First-principles data

## CoNiSi$_{2}$As$_{2}$ in R3m
MACE-MPA-0 (machine-learned potential) results
cell volume (hexagonal axes, Z = 3): 266.9 Å³

## RhBe$_{16}$Sn$_{15}$As$_{32}$ in P2
r2SCAN results
cell volume: 1408 Å³
number of atoms in the cell: 64

## ZrSn$_{2}$Se$_{6}$ in R$\bar{3}$
r2SCAN+D3(BJ) results
cell volume (hexagonal axes): 715.0 Å³
number of atoms in the cell: 27

## VBr$_{2}$ in Pnnm
r2SCAN+U results
cell volume: 153.3 Å³
number of formula units Z: 2

## MoCo3Si4 in R3
GFN1-xTB (tight binding) results
cell volume (hexagonal axes): 312.9 Å³
number of formula units Z: 3

## In2GaAlS6 in P-6m2
MACE-MPA-0 (machine-learned potential) results
cell volume (10 atoms): 212.1 Å³
volume per atom: 21.21 Å³

## GaAlF$_{6}$ in P312
PBE0 results
cell volume: 83.60 Å³
number of formula units Z: 1
volume per atom: 10.45 Å³

## InGaTe2 in P63mc
PET-OMAD-S+D3(BJ) (machine-learned potential) results
cell volume (8 atoms): 242.3 Å³

## beta-MoNi$_{4}$
HSE06 results
cell volume: 112.5 Å³
number of atoms in the cell: 10
volume per atom: 11.25 Å³

## RuGe$_{2}$ in C2/m
HSE06 results
cell volume: 183.5 Å³
number of atoms in the cell: 12

## SrPb$_{2}$Hf$_{3}$O$_{9}$ in Cmmm
HSE06 results
cell volume: 416.7 Å³
number of formula units Z: 2

## RuIn$_{3}$ in P4$_{2}$/mnm
HSE06 results
cell volume: 357.0 Å³
number of formula units Z: 4
volume per atom: 22.31 Å³

## ordered Sb$_{2}$Se$_{2.625}$S$_{0.375}$ in P$\bar{1}$
r2SCAN+rVV10 results
cell volume: 2206 Å³
number of atoms in the cell: 80

## TiSnSe$_{4}$ in Imma
MACE-MPA-0 (machine-learned potential) results
cell volume (Z = 4): 624.7 Å³
volume per atom: 26.03 Å³

## KSr$_{4}$Ti$_{2}$Ta$_{6}$Ru$_{16}$Sn$_{8}$ in I4/mmm
r2SCAN+rVV10 results
cell volume: 1496 Å³
number of formula units Z: 2

## Al$_{4}$PAs$_{2}$Sb in Pmm2
LDA results
cell volume: 184.8 Å³
number of formula units Z: 1

## Sr$_{4}$OSe$_{3}$ in Pmmm
r2SCAN+D3(BJ) results
cell volume (8 atoms): 216.8 Å³

## Li$_{2}$SiF$_{6}$ in P4$_{2}$/mnm
r2SCAN results
cell volume: 170.1 Å³
number of formula units Z: 2

## B2 YAu
PBEsol results
cell volume (2 atoms): 44.72 Å³

## Fe$_{2}$CoNi$_{4}$ in I4/mmm
MEAM (force field) results
cell volume (Z = 2): 157.3 Å³

## Mn$_{4}$FeIr in Amm2
r2SCAN results
cell volume (12 atoms): 160.8 Å³

## CeTi$_{2}$O$_{6}$ in C2/m
r2SCAN+U results
cell volume (18 atoms): 224.6 Å³

## MoNi$_{3}$ in P6$_{3}$/mmc
SevenNet-l3i5 (machine-learned potential) results
cell volume: 95.06 Å³
number of formula units Z: 2

## TiWRu$_{4}$Al$_{2}$ in P4/mmm
PET-OMAD-S (machine-learned potential) results
cell volume: 110.2 Å³
number of atoms in the cell: 8

## Y$_{3}$Ni$_{4}$Pb$_{4}$ in Immm
PBEsol results
cell volume: 443.3 Å³
number of atoms in the cell: 22
volume per atom: 20.15 Å³

## CaO6 in Fddd
r2SCAN results
cell volume: 665.3 Å³
number of formula units Z: 8
volume per atom: 11.88 Å³

## IrCoRhAl4 in Amm2
HSE06 results
cell volume: 195.8 Å³
number of formula units Z: 2
volume per atom: 13.99 Å³

## Mn$_{3}$FeSe$_{5}$ in Cm
r2SCAN results
cell volume (18 atoms): 413.3 Å³

## PSe$_{2}$ in C2
optB88-vdW results
cell volume (Z = 8): 628.7 Å³

## Mo2GaC MAX phase in P63/mmc
MACE-MPA-0 (machine-learned potential) results
cell volume (Z = 2): 106.1 Å³

## Al4PAs3 in Cm
PBE results
cell volume: 365.3 Å³
number of formula units Z: 2
volume per atom: 22.83 Å³

## Mn$_{3}$Co$_{2}$Te$_{6}$ in R$\bar{3}$
PBEsol results
cell volume (hexagonal axes, Z = 3): 653.6 Å³
volume per atom: 19.81 Å³